Computed values

We ran r²SCAN+rVV10 on orthorhombic CuMoTeO6 (No. 18) (for T = 300 K) and found that its frequency at which the normalised accumulated lattice thermal conductivity for 100 nm crystallites reaches 50% is 61 cm⁻¹ and its frequency at which the normalised accumulated lattice thermal conductivity for 100 nm crystallites reaches 90% is 258 cm⁻¹.

We ran r²SCAN with HSE06 band edges on C on N's site in Ca2GeSiN4 (I-4) and found that its (2+/3+) triple donor level above the valence band is 0.87 eV, its (2+/3+) triple donor level below the conduction band is 4.14 eV, its acceptor ionization energy (−/0) is 1.90 eV and its (−/0) acceptor level below the conduction band is 3.11 eV.

We ran r2SCAN meta-GGA on chalcopyrite BeGeP2 and found that its frequency of the most intense Raman mode is 334 cm⁻¹, its % of total integrated Raman intensity in the dominant peak is 35, its Raman efficiency (strongest line) is 3900 ×10⁻⁹ per cm per sr, its sum of the scattering efficiencies of all Raman lines is 11000 ×10⁻⁹ per cm per sr and its average electronic permittivity εel is 9.57.

We ran r²SCAN+rVV10 on hexagonal BaSnSeS (No. 186) and found that its formation energy per atom is -1.4 eV per atom.

When tetragonal KGdSe4 (No. 125) is calculated with r²SCAN+rVV10, the AFM ordering temperature (TN) is 2.1 K, the T_MFA is 8.4 K, the TCW is -16 K, the magnon bandwidth is 0.57 meV and the maximum magnon velocity v_max is 0.22 km s⁻¹.

When rhombohedral Rb3Sc3US8 (No. 166) is calculated with r²SCAN+rVV10, the rubidium 4p occupation number per atom is 6.0, the VBM-referenced center of mass of the occupied Rb 4p partial DOS is -11.57 eV, the scandium 3d occupation number per atom is 1.6, the uranium 6d occupation number per atom is 2.4, the uranium 5f occupation number per atom is 2.9 and the VBM-referenced center of mass of the occupied U 5f partial DOS is -0.76 eV.

When rhombohedral Cs3Ac3PuO8 (No. 166) is calculated with r2SCAN meta-GGA, the energy above the convex hull is 29 meV per atom, the E_coh is 5.45 eV per atom, the D_calc is 6.88 g/cm^3 and the heat of formation with spin-orbit effects included is -2.882 eV per atom.

We ran r²SCAN+rVV10 on orthorhombic BaIn2Te4 (No. 66) (for T = 600 K) and found that its κ_lat (a axis) is 0.99 W/m·K, its phonon thermal conductivity along b is 0.62 W/m·K and its phonon thermal conductivity parallel to c is 0.59 W/m·K.

When monoclinic SnZnSeTe (No. 9) is calculated with r2SCAN meta-GGA (remark: doubtful: it relaxed to a cell whose proportions differ from the given one's by over 8%), the formation energy per atom is -0.4 eV per atom.

When triclinic Gd3(BO3)S3 (No. 2) is calculated with r2SCAN meta-GGA, the stiffness coefficient c11 is 160 GPa, the stiffness coefficient c12 is 61.6 GPa, the stiffness coefficient c13 is 72.7 GPa, the stiffness coefficient c22 is 170 GPa, the stiffness coefficient c23 is 69.4 GPa and the stiffness coefficient c33 is 160 GPa.

We ran r²SCAN+rVV10 with HSE06 band edges on I4/mmm BaO2(001) on I4/mmm SnF4(001) and found that its valence-band edge of BaO2 above that of SnF4 is 4.78 eV and its conduction-band edge of BaO2 above that of SnF4 is 3.09 eV.

When triclinic HgC12N6H8Br2 (No. 2) is calculated with r²SCAN+rVV10, the K/μ is 2.74, the longitudinal sound velocity vL is 2.68 km s⁻¹, the vt is 1.33 km s⁻¹, the Debye sound velocity vD is 1.49 km s⁻¹, the Debye temp. is 193 K and the lower limit of lattice thermal conductivity is 0.56 W/m·K.